1. SrIrAuGa2 intermetallic in P4/nmm: r²SCAN density of electronic states at ε_F 0.47 per eV per atom
2. LaPdAu4 intermetallic in P-6m2: r²SCAN density of electronic states at ε_F 0.44 per eV per atom
3. FeAuZn6 in P4/mmm: r²SCAN density of electronic states at ε_F 0.37 per eV per atom
4. dysprosium copper silicide (Dy3Cu4Si4) in Immm: r²SCAN density of electronic states at ε_F 0.20 per eV per atom
5. tantalum iron carbide (Ta4FeC2) in Cmcm: r²SCAN density of electronic states at ε_F 0.42 per eV per atom
6. La2YZn2Ga2 intermetallic in R-3m: r²SCAN density of electronic states at ε_F 0.71 per eV per atom
7. ytterbium iron antimonide (YbFe4Sb12) in Im-3: r²SCAN density of electronic states at ε_F 0.33 per eV per atom
8. calcium titanium ruthenium oxide (Ca2TiRuO6) in P21/c: r²SCAN density of electronic states at ε_F 0.26 per eV per atom